rhombohedral NaCo(CO₃)₂ (R-3) by HSE06 => computed least direct gap 4.30 eV
orthorhombic Sr₂GaSn (Pmc2₁) by r²SCAN => density 4.58 g/cm³, cohesive energy 3.08 eV/atom